[r²SCAN] ScVFe2 (P4/mmm): imaginary part of the interband dielectric function at 0.5 eV = 57, imaginary part of the interband dielectric function at 0.75 eV = 37, imaginary part of the interband dielectric function at 1 eV = 24, imaginary part of the interband dielectric function at 1.25 eV = 27, imaginary part of the interband dielectric function at 1.5 eV = 27, imaginary part of the interband dielectric function at 2 eV = 20
[r²SCAN+rVV10] NbNiSe5 (Cmcm): imaginary part of the interband dielectric function at 0.5 eV = 29, imaginary part of the interband dielectric function at 0.75 eV = 26, imaginary part of the interband dielectric function at 1 eV = 23, imaginary part of the interband dielectric function at 1.25 eV = 17, imaginary part of the interband dielectric function at 1.5 eV = 15, imaginary part of the interband dielectric function at 2 eV = 15
[r²SCAN] Ba2Pd4GeAs3 (P-4m2): imaginary part of the interband dielectric function at 3 eV = 5.2, imaginary part of the interband dielectric function at 5 eV = 7.0
[r²SCAN] Y3Ru2Si3 (Cmcm): imaginary part of the interband dielectric function at 0.5 eV = 18, imaginary part of the interband dielectric function at 0.75 eV = 23, imaginary part of the interband dielectric function at 1 eV = 32, imaginary part of the interband dielectric function at 1.25 eV = 28, imaginary part of the interband dielectric function at 1.5 eV = 20, imaginary part of the interband dielectric function at 2 eV = 13
[r²SCAN] Mg6PtAu2 (Immm): imaginary part of the interband dielectric function at 3 eV = 3.4, imaginary part of the interband dielectric function at 5 eV = 2.8
[r²SCAN] Sc6Sn2As (P-62m): imaginary part of the interband dielectric function at 0.5 eV = 42, imaginary part of the interband dielectric function at 0.75 eV = 25, imaginary part of the interband dielectric function at 1 eV = 17, imaginary part of the interband dielectric function at 1.25 eV = 20, imaginary part of the interband dielectric function at 1.5 eV = 20, imaginary part of the interband dielectric function at 2 eV = 16
[r²SCAN] Pd6CuSn (P4/mmm): imaginary part of the interband dielectric function at 3 eV = 11, imaginary part of the interband dielectric function at 5 eV = 7.1
[r²SCAN] NbCoGa (P6_3/mmc): imaginary part of the interband dielectric function at 0.5 eV = 61, imaginary part of the interband dielectric function at 0.75 eV = 42, imaginary part of the interband dielectric function at 1 eV = 36, imaginary part of the interband dielectric function at 1.25 eV = 34, imaginary part of the interband dielectric function at 1.5 eV = 31, imaginary part of the interband dielectric function at 2 eV = 27